First-principles data

Formula	Space group	Functional	Cell volume V (40 atoms) [Å³]
diopside (CaMgSi2O6)	C2/c	rigid-ion Morse (force field)	450.9